Compound	Space group	Theory	Remark	Result
CaGa2O4	Pna21	r2SCAN	signs depend on the cell's orientation	bare electronic contribution to r13 -0.04 pm/V; bare electronic contribution to r23 0.08 pm/V; bare electronic contribution to r42 0.07 pm/V; bare electronic contribution to r33 -0.16 pm/V; bare electronic contribution to r51 -0.04 pm/V
ZnS	P63mc	r2SCAN	signs depend on the cell's orientation	bare electronic contribution to r33 -1.56 pm/V; bare electronic contribution to r51 0.75 pm/V; bare electronic contribution to r13 0.75 pm/V
trigonal BaPdTeO6	P312	r2SCAN	signs depend on the cell's orientation	bare electronic contribution to r22 -1.75 pm/V; bare electronic contribution to r41 0.00 pm/V
rhombohedral SnP2S6	R3	r2SCAN and r2SCAN+rVV10	signs depend on the cell's orientation	bare electronic contribution to r33 2.75 pm/V; bare electronic contribution to r22 -2.08 pm/V; bare electronic contribution to r11 -0.12 pm/V; bare electronic contribution to r51 -0.09 pm/V; bare electronic contribution to r13 -0.06 pm/V; bare electronic contribution to r41 0.00 pm/V
triclinic In4Sn3O12	P1	r2SCAN	signs depend on the cell's orientation	bare electronic contribution to r33 -0.11 pm/V; bare electronic contribution to r22 -0.28 pm/V; bare electronic contribution to r32 0.03 pm/V; bare electronic contribution to r43 0.03 pm/V; bare electronic contribution to r23 0.03 pm/V; bare electronic contribution to r13 -0.04 pm/V
tetragonal AgAl5Se8	P-42m	r2SCAN and r2SCAN+rVV10	signs depend on the cell's orientation	bare electronic contribution to r63 1.10 pm/V; bare electronic contribution to r41 1.10 pm/V
Sr3Ga3Ge2NbO14	P321	r2SCAN	signs depend on the cell's orientation	bare electronic contribution to r11 0.41 pm/V; bare electronic contribution to r41 0.00 pm/V
hexagonal BaTiGe3O9	P-6c2	r2SCAN	signs depend on the cell's orientation	bare electronic contribution to r22 -0.06 pm/V
rhombohedral Cu3TaTe3S	R3m	r2SCAN and r2SCAN+rVV10	signs depend on the cell's orientation	bare electronic contribution to r22 -1.81 pm/V; bare electronic contribution to r33 0.66 pm/V; bare electronic contribution to r51 -0.25 pm/V; bare electronic contribution to r13 -0.23 pm/V
BaAg2SnSe2S2	C2	r2SCAN and r2SCAN+rVV10	signs depend on the cell's orientation	bare electronic contribution to r43 -1.39 pm/V; bare electronic contribution to r32 -1.40 pm/V; bare electronic contribution to r12 0.85 pm/V; bare electronic contribution to r61 0.80 pm/V; bare electronic contribution to r63 0.01 pm/V; bare electronic contribution to r41 0.22 pm/V
monoclinic Ti3SnO8	P2	r2SCAN	signs depend on the cell's orientation	bare electronic contribution to r41 0.36 pm/V; bare electronic contribution to r22 0.97 pm/V; bare electronic contribution to r63 0.35 pm/V; bare electronic contribution to r43 0.21 pm/V; bare electronic contribution to r12 0.19 pm/V; bare electronic contribution to r61 0.22 pm/V
hexagonal WSe2	P-6m2	r2SCAN and r2SCAN+rVV10	signs depend on the cell's orientation	bare electronic contribution to r22 -0.19 pm/V